{"compound": "Sn2Sr6O", "space_group": "P2_1/c, No. 14", "method": "r²SCAN", "number of interstitial electrons per formula unit": 0.91}